DFT results

- atokite (Pd3Sn): SG4 unit cell volume 62.68 Å³, number of atoms in the cell 4
- ε-indium monoselenide: revPBE+D3 unit cell volume 240.7 Å³, number of formula units Z 4